Computed values

Q: What does DFT-r2SCAN give for a chalcopyrite AgInSe2(110) slab (film 10.7 angstroms in thickness)?
A: The surface formation energy is 0.34 J m-2.